Calculated properties

PbTe2 in Pa-3 was studied in r2SCAN+rVV10 and r2SCAN, where its average ħω_LO equals 12 meV.